We ran r2SCAN+rVV10 with HSE06 band edges on O-site F in O1-NiO2 in P-3m1 (remark: further charges may be stable) and found that its zero phonon line (hole capture at charge 0) is 1.48 eV, its relaxation energy (hole capture at charge 0) is 0.12 eV, its emission peak if radiative (hole capture at charge 0) is 1.36 eV and its emission width at 300 K (hole capture at charge 0) is 0.19 eV.
When Sb-site O in Ga4SbAs3 in P-43m is calculated with r2SCAN+rVV10 with HSE06 band edges, the zero phonon line (hole capture at charge -1) is 0.46 eV, the relaxation energy (hole capture at charge -1) is 0.59 eV, the mean phonon energy (hole capture at charge -1) is 16 meV, the lower bound on the Huang Rhys factor (hole capture at charge -1) is 37.6 and the classical barrier to nonradiative capture (hole capture at charge -1) is 0.01 eV.
We ran r2SCAN+rVV10 with HSE06 band edges on O-site C in CsAgO in I4/mmm and found that its zero phonon line (hole capture at charge 0) is 1.76 eV, its relaxation energy (hole capture at charge 0) is 0.36 eV, its mean phonon energy (hole capture at charge 0) is 84 meV, its classical barrier to nonradiative capture (hole capture at charge 0) is 1.36 eV, its emission peak if radiative (hole capture at charge 0) is 1.40 eV and its emission width at 300 K (hole capture at charge 0) is 0.43 eV.
We ran r2SCAN+rVV10 with HSE06 band edges on a Sn vacancy in Cs2CdSn3Se8 in P2_12_12_1 (site 4a: 0.24 0.44 0.32) (remark: further charges may be stable) and found that its zero phonon line (electron capture at charge +1) is 1.06 eV and its relaxation energy (electron capture at charge +1) is 0.70 eV.
We ran r2SCAN+rVV10 with HSE06 band edges on H at an interstitial site in BiAl2Se4 in P4/nnc and found that its zero phonon line (hole capture at charge -1) is 1.76 eV, its relaxation energy (hole capture at charge -1) is 1.14 eV, its emission peak if radiative (hole capture at charge -1) is 0.63 eV and its emission width at 300 K (hole capture at charge -1) is 0.60 eV.
When Si-site P in TiSi2O6 in C2/c is calculated with r2SCAN with HSE06 band edges, the zero phonon line (hole capture at charge 0) is 4.22 eV, the relaxation energy (hole capture at charge 0) is 0.55 eV, the mean phonon energy (hole capture at charge 0) is 99 meV, the lower bound on the Huang Rhys factor (hole capture at charge 0) is 5.6, the classical barrier to nonradiative capture (hole capture at charge 0) is 6.09 eV and the emission peak if radiative (hole capture at charge 0) is 3.67 eV.
We ran r2SCAN with HSE06 band edges on Ba-site K in stillwellite-type BaBPO5 (remark: further charges may be stable) and found that its zero phonon line (electron capture at charge 0) is 6.11 eV, its relaxation energy (electron capture at charge 0) is 1.36 eV, its mean phonon energy (electron capture at charge 0) is 80 meV, its lower bound on the Huang Rhys factor (electron capture at charge 0) is 17.0, its classical barrier to nonradiative capture (electron capture at charge 0) is 4.14 eV and its emission peak if radiative (electron capture at charge 0) is 4.75 eV.
We ran r2SCAN with HSE06 band edges on N on O's site in CaMgP2O7 in P-1 (site 2i at 0.22 0.89 0.02) and found that its zero phonon line (electron capture at charge 0) is 4.83 eV, its relaxation energy (electron capture at charge 0) is 1.53 eV, its mean phonon energy (electron capture at charge 0) is 93 meV, its lower bound on the Huang Rhys factor (electron capture at charge 0) is 16.5, its classical barrier to nonradiative capture (electron capture at charge 0) is 1.77 eV and its emission peak if radiative (electron capture at charge 0) is 3.29 eV.
When a S self-interstitial in ScAsS3 in Pnma is calculated with r2SCAN+rVV10 with HSE06 band edges (remark: further charges may be stable), the zero phonon line (hole capture at charge +1) is 0.83 eV, the relaxation energy (hole capture at charge +1) is 0.70 eV, the mean phonon energy (hole capture at charge +1) is 11 meV, the lower bound on the Huang Rhys factor (hole capture at charge +1) is 61.7 and the classical barrier to nonradiative capture (hole capture at charge +1) is 0.01 eV.
When a N vacancy in C6H6N4O3Pb in P-1 (2i site at (0.32, 0.63, 0.91)) is calculated with r2SCAN+rVV10 with HSE06 band edges (remark: further charges may be stable; Its formation energy is below zero at every Fermi level, so either the crystal takes up this defect in bulk, or a competing phase that would limit it isn't listed), the zero phonon line (hole capture at charge 0) is 2.51 eV, the relaxation energy (hole capture at charge 0) is 1.10 eV, the mean phonon energy (hole capture at charge 0) is 148 meV, the classical barrier to nonradiative capture (hole capture at charge 0) is 0.45 eV, the emission peak if radiative (hole capture at charge 0) is 1.41 eV and the emission width at 300 K (hole capture at charge 0) is 0.95 eV.
When Nb-site Mn in SrNb2O6 in P2_1/c (4e Wyckoff site, (x, y, z) = (0.01, 0.53, 0.14)) is calculated with r2SCAN with HSE06 band edges, the zero phonon line (electron capture at charge 0) is 3.16 eV, the relaxation energy (electron capture at charge 0) is 0.99 eV, the mean phonon energy (electron capture at charge 0) is 68 meV, the lower bound on the Huang Rhys factor (electron capture at charge 0) is 14.6, the classical barrier to nonradiative capture (electron capture at charge 0) is 1.19 eV and the emission peak if radiative (electron capture at charge 0) is 2.17 eV.
When Co at an interstitial site in rock salt MgO is calculated with DD-RSH-CAM (remark: further charges may be stable), the zero phonon line (hole capture at charge +1) is 5.05 eV, the relaxation energy (hole capture at charge +1) is 1.57 eV, the mean phonon energy (hole capture at charge +1) is 65 meV, the classical barrier to nonradiative capture (hole capture at charge +1) is 1.93 eV, the emission peak if radiative (hole capture at charge +1) is 3.48 eV and the emission width at 300 K (hole capture at charge +1) is 0.82 eV.
We ran DFT-HSE06 on Y-site Na in cubic Y2O3 (site 8a: 0 0 0) and found that its zero phonon line (electron capture at charge -1) is 4.53 eV, its relaxation energy (electron capture at charge -1) is 1.30 eV, its mean phonon energy (electron capture at charge -1) is 47 meV, its lower bound on the Huang Rhys factor (electron capture at charge -1) is 27.4, its classical barrier to nonradiative capture (electron capture at charge -1) is 2.01 eV and its emission peak if radiative (electron capture at charge -1) is 3.23 eV.
We ran r2SCAN with HSE06 band edges on Zn vacancy in Y2ZnO4 in C2/m and found that its zero phonon line (electron capture at charge -1) is 2.96 eV, its relaxation energy (electron capture at charge -1) is 1.19 eV, its mean phonon energy (electron capture at charge -1) is 45 meV, its lower bound on the Huang Rhys factor (electron capture at charge -1) is 26.2, its classical barrier to nonradiative capture (electron capture at charge -1) is 0.66 eV and its emission peak if radiative (electron capture at charge -1) is 1.78 eV.
When Ge-site Ga in GeSiS3 in P2_1/c is calculated with r2SCAN+rVV10 with HSE06 band edges, the zero phonon line (electron capture at charge 0) is 1.51 eV, the relaxation energy (electron capture at charge 0) is 0.79 eV, the mean phonon energy (electron capture at charge 0) is 29 meV, the lower bound on the Huang Rhys factor (electron capture at charge 0) is 27.5, the classical barrier to nonradiative capture (electron capture at charge 0) is 0.16 eV and the emission peak if radiative (electron capture at charge 0) is 0.72 eV.
When a S self-interstitial in argyrodite Ag7PS6 is calculated with r2SCAN with HSE06 band edges (remark: further charges may be stable), the zero phonon line (electron capture at charge +1) is 1.14 eV, the relaxation energy (electron capture at charge +1) is 0.43 eV, the mean phonon energy (electron capture at charge +1) is 15 meV, the classical barrier to nonradiative capture (electron capture at charge +1) is 0.29 eV, the emission peak if radiative (electron capture at charge +1) is 0.70 eV and the emission width at 300 K (electron capture at charge +1) is 0.36 eV.
We ran r2SCAN+rVV10 with HSE06 band edges on a Se vacancy in AgAlSiSe4 in I-4 and found that its zero phonon line (hole capture at charge -1) is 1.82 eV, its relaxation energy (hole capture at charge -1) is 0.31 eV, its mean phonon energy (hole capture at charge -1) is 27 meV, its classical barrier to nonradiative capture (hole capture at charge -1) is 1.81 eV, its emission peak if radiative (hole capture at charge -1) is 1.51 eV and its emission width at 300 K (hole capture at charge -1) is 0.31 eV.
When Hf-site Nb in Hf2TiS6 in C2/m is calculated with r2SCAN+rVV10 with HSE06 band edges, the zero phonon line (hole capture at charge 0) is 0.87 eV, the relaxation energy (hole capture at charge 0) is 0.33 eV, the mean phonon energy (hole capture at charge 0) is 35 meV, the lower bound on the Huang Rhys factor (hole capture at charge 0) is 9.6, the classical barrier to nonradiative capture (hole capture at charge 0) is 0.22 eV and the emission peak if radiative (hole capture at charge 0) is 0.54 eV.
When interstitial Co in YCoO3 in Pnma is calculated with r2SCAN with HSE06 band edges (remark: further charges may be stable), the zero phonon line (hole capture at charge +1) is 2.19 eV, the relaxation energy (hole capture at charge +1) is 0.39 eV, the mean phonon energy (hole capture at charge +1) is 57 meV, the lower bound on the Huang Rhys factor (hole capture at charge +1) is 6.8, the classical barrier to nonradiative capture (hole capture at charge +1) is 2.08 eV and the emission peak if radiative (hole capture at charge +1) is 1.80 eV.
When a La self-interstitial in beta-La2WO6 is calculated with r2SCAN with HSE06 band edges (remark: further charges may be stable), the zero phonon line (hole capture at charge +2) is 3.49 eV, the relaxation energy (hole capture at charge +2) is 1.03 eV, the mean phonon energy (hole capture at charge +2) is 66 meV, the emission peak if radiative (hole capture at charge +2) is 2.46 eV and the emission width at 300 K (hole capture at charge +2) is 0.66 eV.
When O-site N in La2Si2O7 in P1 (site 1a: 0.56 0.63 0.11) is calculated with r2SCAN with HSE06 band edges, the zero phonon line (electron capture at charge 0) is 4.07 eV, the relaxation energy (electron capture at charge 0) is 1.36 eV, the mean phonon energy (electron capture at charge 0) is 75 meV, the lower bound on the Huang Rhys factor (electron capture at charge 0) is 18.1 and the emission peak if radiative (electron capture at charge 0) is 2.71 eV.
We ran r2SCAN with HSE06 band edges on an Y vacancy in Y3ScO6 in Cmc2_1 (Wyck. 8b, frac. coords. 0.2 0.39 0.05) and found that its zero phonon line (electron capture at charge -1) is 3.30 eV and its relaxation energy (electron capture at charge -1) is 3.45 eV.
We ran r2SCAN with HSE06 band edges on H at an interstitial site in Li2TaNbO6 in R3 and found that its zero phonon line (hole capture at charge 0) is 4.20 eV, its relaxation energy (hole capture at charge 0) is 0.89 eV, its mean phonon energy (hole capture at charge 0) is 88 meV, its lower bound on the Huang Rhys factor (hole capture at charge 0) is 10.0, its classical barrier to nonradiative capture (hole capture at charge 0) is 3.11 eV and its emission peak if radiative (hole capture at charge 0) is 3.32 eV.
When Cu-site Cr in Cu2Al2SeS3 in C2 is calculated with r2SCAN with HSE06 band edges, the zero phonon line (electron capture at charge +1) is 1.77 eV, the relaxation energy (electron capture at charge +1) is 0.22 eV, the mean phonon energy (electron capture at charge +1) is 34 meV, the lower bound on the Huang Rhys factor (electron capture at charge +1) is 6.4, the classical barrier to nonradiative capture (electron capture at charge +1) is 2.77 eV and the emission peak if radiative (electron capture at charge +1) is 1.55 eV.